DFT results

1. Ti3NbAl2C2(0001) slab [P3m1, #156], Ti-terminated, with C, Ti, Al and Nb beneath: DFT (r2SCAN) work function 4.74 eV